First-principles data

PBEsol gives YTaNbGe2 (F222) (remark: doubtful: it relaxed to a cell whose proportions differ from the given one's by over 8%) a volume of the conventional unit cell of 380.1 Å³, a number of formula units Z of 4 and a volume per atom of 19.00 Å³. r2SCAN gives Hf2Ni3Sn2 (R3m) a unit cell volume (hexagonal axes) of 350.5 Å³ and a number of formula units Z of 3. PET-OMat-S (machine-learned potential) gives K4HgP2 (R-3m) a unit cell volume (hexagonal axes) of 768.0 Å³, a number of atoms in the cell of 21 and a volume per atom of 36.57 Å³. r2SCAN predicts that Er3Pt (Pnma) has a volume of the conventional unit cell of 422.1 Å³, a number of formula units Z of 4 and a volume per atom of 26.38 Å³. r²SCAN+rVV10 predicts that ZrCuSi2 (P4/nmm) has a volume of the unit cell (Z = 2) of 122.9 Å³. PBE gives Ca2CoTaO6 (P21/c) a unit cell volume of 225.6 Å³, a number of atoms in the cell of 20 and a volume per atom of 11.28 Å³. PBEsol predicts that CaCdPH (P63mc) has a unit cell volume of 147.1 Å³ and a number of formula units Z of 2. PBE gives InGa3SbP3 (R3m) a conventional cell volume (hexagonal axes, 24 atoms) of 584.2 Å³.